First-principles data

## tetragonal bismuth titanate
r²SCAN results
conventional cell volume: 475.8 Å³
number of atoms in the cell: 38

## niobium molybdenum oxide Nb2Mo2O11 [R-3m]
rVV10 results
unit cell volume (hexagonal axes, 45 atoms): 710.1 Å³